First-principles data

r2SCAN predicts that Cd₄FeOTe₃Se (P1) (remark: another spin order may be lower) has a net moment of 4.01 μB/formula unit.
PBEsol predicts that HfZrVO₆ (P3m1) (remark: another spin order may be lower) has a net moment of 1.00 μB/formula unit.
PBEsol gives LaPd₃Be₂ (P6/mmm) a net moment of 0.00 μB/formula unit.
LDA+U+SOC predicts that CsNiI₃ (P6₃/mmc) (remark: not the ground state) has a net moment of 1.98 μB/formula unit.
PBE predicts that Mn₉FeGa₁₆ (R3m) (remark: another spin order may be lower) has a net moment of 1.66 μB/formula unit.
r2SCAN gives α2-Ti₃Al a net moment of 0.00 μB/formula unit.
r2SCAN predicts that LaPtSi (I41md) has a net moment of 0.00 μB/formula unit.
HSE06 gives Rh₂HgZnIn₄ (P4₂/m) a net moment of 0.00 μB/formula unit.